| Crystal | Space group | Method | W$_{adh}$ with SrTiO$_{3}$(001) (DFT, r²SCAN+rVV10) [J m-2] | Ratio of work of adhesion to work of cohesion for the interface with SrTiO$_{3}$(001) (DFT, r2SCAN+rVV10) |
|---|---|---|---|---|
| orthorhombic In$_{3}$Zr$_{4}$SnTe$_{4}$ | Pmmm | r²SCAN+rVV10 | 0.50 | 0.38 |